Crystal & Space group & Case & Theory & Remark & Result \\
\hline
Mg2ZnAl & P63/mmc & - & MS-PBEl & - & DOS within ~0.2 eV of E$_{F}$ 0.351 states/eV per atom \\
MnFe$_{3}$Si$_{4}$ & R3 & - & HSE06 & doubtful & E$_{form}$ -0.07 eV/atom \\
Pt$_{8}$Ni$_{2}$Fe & C2/m & - & r2SCAN & - & iron 3d occupation number per atom 6.4; mean energy of the filled iron 3d states measured from the Fermi level -3.97 eV; nickel 3d occupation number per atom 8.7; mean energy of the filled nickel 3d states measured from the Fermi level -2.07 eV; platinum 5d occupation number per atom 9.0; mean energy of the filled platinum 5d states measured from the Fermi level -3.59 eV \\
AlGaBaS$_{4}$ & P4/nbm & - & r²SCAN+rVV10 & - & electron effective mass m$_{n}$* (density of states) 0.41 mₑ; effective density of states for electrons at room temperature 6.7e+18 cm⁻³; CB1–CB2 separation 1.82 eV; effective mass (holes) 1.2 mₑ; density of states effective mass of holes 2.7 mₑ; VB effective density of states at room temperature 1.1e+20 cm⁻³ \\
Ta$_{2}$MnZnO$_{8}$ & C2 & - & r²SCAN+U & - & P$_{s}$ 13.1 μC/cm²; upper bound on the polarization switching barrier 3.7 meV atom⁻¹; upper limit on the depth of the polar energy well 3.7 meV atom⁻¹; ideal polarisation reversal field (upper limit) 6.4 MV/cm; total-energy difference E(nonpolar reference) − E(polar) 3.7 meV atom⁻¹ \\
MgSi$_{2}$B$_{12}$ & Pnma & P on the Si site (PSi), 4c site (0.42, 0.25, 0.1), most favorable growth conditions for this defect & r²SCAN with HSE06 band edges & - & formation energy with the Fermi level at midgap 0.72 eV \\
rhombohedral calcium stannate (0001) with a cubic trichromium silicide (111) overlayer & - & - & r²SCAN+rVV10 & - & shortest interfacial contact distance 1.93 Å; interface dipole potential 3.71 eV \\
zinc-blende GaP & - & diffusion of Ga-site Mg via Ga vacancies, 4- charge state & RPA+ on HSE06's orbitals & The guest and the vacancy have formal charges of one sign, so they may repel, and be kept together only by the definition; In r2SCAN a form with the empty site further from the guest, or the host further rearranged, lies up to 0.3 eV below the lowest compact form; The r2SCAN search in 216 sites also met a path whose top is at only about 1.8 eV; this method missed its lab check & E$_{mig}$ for diffusion in three dimensions 2.12 eV \\
AuFe$_{2}$O & Ima2 & - & r2SCAN & - & spontaneous magnetization 1.51 T; Fermi-level spin polarization -64 % \\
VPdO$_{4}$ & I4$_{1}$md & - & r²SCAN+U and HSE06 & - & C$_{11}$ 463 GPa; C$_{12}$ 36.2 GPa; C$_{13}$ 188 GPa; C$_{33}$ 476 GPa; C$_{44}$ 120 GPa; C$_{66}$ 31.5 GPa \\
Pb$_{4}$Na$_{2}$Rb$_{2}$SbAs$_{3}$ & Cm & -1% (001) biaxial strain & r2SCAN & - & average volume per atom 32.7 Å³ per atom \\
Au$_{5}$MgY$_{4}$ & P4/mmm & - & r2SCAN & - & G 33.2 GPa; Young's modulus of elasticity 88.8 GPa; Poisson's ratio ν 0.34; ρ 10.3 g/cc; bulk modulus (K) 91.4 GPa; elastic anisotropy index Aᵁ 0.06 \\
Ru4Al3Ge & Pmmm & 99Ru Mössbauer spectrum & r2SCAN & - & mean isomer shift δ with respect to metallic ruthenium -0.46 mm/s \\
ZnAl2Se2S2 & P-4 & - & SCAN0 & - & calculated band-gap energy 4.55 eV \\
TaZrO$_{4}$ & P2$_{1}$/c & - & r2SCAN & - & ħω_p 3.09 eV; root-mean-square Fermi velocity 3.00 ×10⁵ m/s; product of resistivity and mean free path 16.4 ×10⁻¹⁶ Ω m²; smallest intraband plasma frequency 2.70 eV; maximum plasma frequency 3.72 eV; ρλ along the most favorable axis 11.9 ×10⁻¹⁶ Ω m² \\
Sn$_{2}$Pr$_{2}$Ca & P4/mbm & (221) surface & r2SCAN & - & surface energy σ 0.97 J/m2 \\
BaAs$_{2}$O$_{6}$ & C2/c & - & r2SCAN & - & pressure derivative of the band gap 27.3 meV/GPa; calculated bandgap volume deformation potential α$_{V}$ -1.80 eV; calculated hydrostatic deformation potential of the lowest direct gap (dE/d ln V) -1.80 eV; bulk modulus (K) 65.8 GPa \\
TaZrC$_{2}$ & R$\bar{3}$m & - & r2SCAN & - & volume-normalized absorption cross section of a small nanosphere in water (400–700 nm) 15 μm²/μm³; volume-normalized absorption cross section of a small nanosphere in water (700–1350 nm) 12 μm²/μm³ \\
C$_{12}$H$_{20}$S$_{6}$ & I4$_{1}$/a & - & r²SCAN+rVV10 & - & nearest-neighbour bond length d(C–H) 1.09 Å; d$_{NN}$(C–C) 1.53 Å; nearest-neighbour bond length d(C–S) 1.82 Å \\
NpRbCl$_{2}$F$_{6}$ & Immm & - & r²SCAN+rVV10 & - & average partial charge on rubidium by Bader partitioning 0.93 e; average partial charge on neptunium by Bader partitioning 3.02 e; average partial charge on chlorine by Bader partitioning 0.02 e; average partial charge on fluorine by Bader partitioning -0.66 e \\
Rb$_{2}$Cs$_{2}$Sb$_{2}$O$_{5}$ & Cm & - & r²SCAN+rVV10 & - & cesium 5p occupation number per atom 5.9; centroid of the occupied Cs 5p PDOS (E$_{VBM}$ = 0) -7.45 eV; rubidium 4p occupation number per atom 6.0; centroid of the occupied Rb 4p PDOS (E$_{VBM}$ = 0) -10.08 eV; antimony 5s occupation number per atom 1.3; centroid of the occupied Sb 5s PDOS (E$_{VBM}$ = 0) -6.26 eV \\
GaAgNi$_{2}$ & I4/mmm & - & r2SCAN & - & ρ 9.554 g/cc; nearest-neighbor distance averaged over all atoms 2.575 Å; lattice parameter a 3.911 Å; unit-cell parameter c 6.705 Å; avg. NN distance at the Ni site (12 neighbors) 2.639 Å \\
CrS$_{2}$O$_{8}$ & P1 & - & r²SCAN+U & - & energy above hull (E$_{hull}$) 79 meV atom⁻¹; ρ 2.88 g/cc \\
SbSe$_{2}$ & P$\bar{3}$m1 & - & r²SCAN+rVV10 & - & nearest-neighbour bond length d(Sb–Se) 2.78 Å \\